Simulation summary

At the LDA level, the cesium tin arsenide CsSnAs (P6₃mc) shows a min. optical phonon freq. at Γ (imag. as negative) of 37.13 1/cm.